Calculated properties

Ga₄Si (P2/c, No. 13) / DFT (r2SCAN) / conventional cell volume (40 atoms): 783.6 Å³ / volume per atom: 19.59 Å³
La₈P₄Se₂S (C2/m, No. 12) / r2SCAN+D4 / cell volume V: 870.4 Å³ / number of formula units Z: 2
AlGaWO₆ (P3̄1c, No. 163) / DFT (PBEsol) / volume of the unit cell: 178.5 Å³ / number of atoms in the cell: 18
YScIn₂N₄ (C2/m, No. 12) / SevenNet-l3i5 (machine-learned potential) / conventional cell volume: 209.5 Å³ / number of formula units Z: 2
VHf₂S₂Se₄ (C2/m, No. 12) / PBE+D3(BJ) (remark: doubtful) / unit cell volume: 384.3 Å³ / number of formula units Z: 2
LiSn4Se5 (I4/m) / r2SCAN+rVV10 / conventional cell volume: 500.4 Å³ / number of atoms in the cell: 20 / volume per atom: 25.02 Å³
WAl₁₅Sb₁₂As₄ (R3m, No. 160) / r2SCAN+rVV10 / conventional cell volume (hexagonal axes, Z = 3): 2642 Å³
Mo2Se5 (P1) / r2SCAN+rVV10 / cell volume: 1003 Å³ / number of atoms in the cell: 42